Calculated properties

## monoclinic In3Al2P3As2 [Cm]
DFT (PBEsol) results
CBM effective mass: 0.08 m_e

## Na2MnH9 [P-62m]
r2SCAN meta-GGA results
CBM effective mass: 3.60 m_e

## Fe3O2(BO3) ludwigite [Pbam]
r2SCAN+U results
CBM effective mass: 49.00 m_e

## monoclinic CrUI6 [C2/m]
r2SCAN+U+rVV10 results
CBM effective mass: 3.20 m_e

## monoclinic RbS2IO8 [C2/m]
r2SCAN meta-GGA results
CBM effective mass: 2.10 m_e

## orthorhombic Pb2BiSbO8 [Cmmm]
r2SCAN meta-GGA results
CBM effective mass: 0.64 m_e

## triclinic Rb2As2Se3S [P1]
r2SCAN+rVV10 results
CBM effective mass: 0.94 m_e

## monoclinic CdHgSeS [Cc]
r2SCAN meta-GGA results
CBM effective mass: 0.05 m_e